## Gd₄Cs₆O₉ (P3̄)
r2SCAN results
V/N: 24 Å³ per atom

## vanadium(II) fluoride (Pa3̄)
r2SCAN+U+rVV10 results
ρ_calc: 4.39 g/cc
ΔE vs. competing phases: -140 meV/atom
measured: VF2 (P42/mnm): density 3.96 g/cm³ (293 K)

## La₂CsBr₅ (I4/mcm)
HSE06+D3 results
V/N: 32 Å³ per atom

## Hg₃BO₃ (R3̄c)
r2SCAN results
V/N: 19 Å³ per atom

## AlNiSc (Cmcm)
r2SCAN results
ρ_calc: 4.71 g/cc
cohesive energy Ec: 4.71 eV atom⁻¹
DOS at EF: 0.60 per eV per atom

## Sr3Bi2O3Te3 (R3m)
r2SCAN+rVV10 results
net magnetic moment μ: 0.0 Bohr magnetons per atom

## lithium zirconium nitride (P3̄m1), +2% [112̄0] uniaxial strain
PET-OMat-S (machine-learned potential) results
lattice thermal conductivity at 300 K, averaged over x, y and z: 8.278 W/mK
phonon thermal conductivity perpendicular to the c-axis at 300 K: 9.906 W/mK
phonon thermal conductivity along the c-axis at 300 K: 5.021 W/mK
κl,avg (300 K, no isotope scattering): 8.440 W/mK

## rock salt rubidium fluoride
HSE06 results
net magnetic moment μ: 0.0 Bohr magnetons per atom